First-principles data

crystal	space group	theory	result
CuPd2Mg3	No. 123	DFT-LDA	cell volume 88.74 Å³; number of atoms in the cell 6; volume per atom 14.79 Å³
W2MoN6	No. 21	r²SCAN+D3(BJ)	cell volume (18 atoms) 369.3 Å³